DFT results

Compound	Space group	Case	Theory	Remark	Result
Ag3Al5	Cm	-1% biaxial strain in the (001) plane	DFT-r2SCAN	-	density of states within about 0.2 eV of the Fermi level 0.233 states/eV per atom; energy relative to the unstrained cell 1.810 meV/atom; mean in-plane stress, positive in tension -1.759 GPa
La3YP4	Cmmm	-	r²SCAN+rVV10	-	reflectance (450 nm) 32 %; reflectance (550 nm) 32 %; reflectance (633 nm) 34 %; reflectance (650 nm) 34 %
tetragonal Hf4CoGe	P4/mcc, no. 124	-	DFT-r2SCAN	-	calculated band gap 0.0 eV
Ti6Nb2VZn3	Cmmm	+2.4% biaxial strain in the (001) plane	DFT-PBEsol	-	density of states within about 0.4 eV of the Fermi level 1.277 states/eV per atom; energy relative to the unstrained cell 9.098 meV/atom; mean in-plane stress, positive in tension 3.711 GPa
triclinic C12H16Cl4N2O6Pd	P-1, no. 2	-	r²SCAN+rVV10	-	field gradient Vzz (N) 1.67 ×10²¹ V/m²; field gradient's asymmetry (N) 0.22; quadrupole coupling size (N) 0.823 MHz; highest NQR line (N) 0.662 MHz
ZnBeS2	Pmn21	-	DFT-r2SCAN	-	density 3.41 g/cm³; energy above competing phases 25 meV/atom; cohesive energy 3.87 eV/atom
orthorhombic Ba2AuSb3	Fmmm, no. 69	-	r²SCAN+rVV10	-	reflectance (450 nm) 45 %; reflectance (550 nm) 45 %; reflectance (633 nm) 47 %; reflectance (650 nm) 47 %
kyanite (Al2SiO5)	-	point defect N(O), Wyckoff 2i, x = 0.26, y = 0.5, z = 0.72, growth conditions giving the defect its lowest formation energy	r²SCAN with HSE06 band edges	-	formation energy with Fermi level at valence band top (charge +3) 0.41 eV; formation energy with Fermi level at valence band top (charge 0) 2.32 eV; formation energy with Fermi level at valence band top (charge -1) 5.62 eV
Cu3Au(111) on a MgO(001) substrate	-	-	r²SCAN+rVV10	this method failed a lab check: a work of adhesion's change between two substrates	work of separation 0.74 J/m²; work of adhesion (at most twice the metal's surface energy) 0.74 J/m²; contact angle 123 degrees
AlB2-type NbB2	P6/mmm, no. 191	-	DFT-r2SCAN	-	reflectance (450 nm) 63 %; reflectance (550 nm) 72 %; reflectance (633 nm) 69 %; reflectance (650 nm) 69 %
Sc3InY2N6	Pmmm	-	DFT-r2SCAN	-	volume 13 Å³ per atom
cubic NaMn3V4O12(310) surface	Im-3, no. 204	-	DFT-r2SCAN	-	surface energy 1.3 J/m²